First-principles data

Within PBE, lead selenite [Pc] is found to have a unit cell volume (20 atoms) of 346.0 Å³ and a volume per atom of 17.30 Å³.
LaBiSnS5 [Pmc21] was studied in r²SCAN+rVV10, where its volume of the unit cell equals 355.5 Å³ and its number of atoms in the cell equals 16.
AuAg3 [P63/mmc] was studied in PBEsol, where its volume of the unit cell equals 134.0 Å³ and its number of atoms in the cell equals 8.
cubic Laves phase YbFe2 [Fd-3m] was studied in r2SCAN, where its conventional cell volume (Z = 8) equals 399.1 Å³.
RbClF [I4/mmm] was studied in PET-MAD-S 1.6 (machine-learned potential), where its unit cell volume (12 atoms) equals 295.8 Å³ and its volume per atom equals 24.65 Å³.
Ag2InSbSe4 [Aem2] was studied in PBEsol, where its unit cell volume (Z = 4) equals 881.0 Å³.
Hf4TiMoSi4 [P4/m] was studied in r2SCAN, where its volume of the unit cell (Z = 1) equals 167.9 Å³.
YScSi2 [Amm2] was studied in HSE06, where its unit cell volume equals 158.5 Å³ and its number of formula units Z equals 2.
Ba2PdGa7 [P-4m2] was studied in r2SCAN, where its cell volume V equals 220.6 Å³, its number of formula units Z equals 1 and its volume per atom equals 22.06 Å³.
B2 CoGa [Pm-3m] was studied in RPBE, where its unit cell volume (Z = 1) equals 24.60 Å³.
CsCl-type CoFe was studied in rev-vdW-DF2, where its cell volume equals 22.39 Å³, its number of atoms in the cell equals 2 and its volume per atom equals 11.20 Å³.
Within EAM (force field), Fe5Cu3 [I4/mmm] is found to have a unit cell volume of 191.4 Å³, a number of atoms in the cell of 16 and a volume per atom of 11.96 Å³.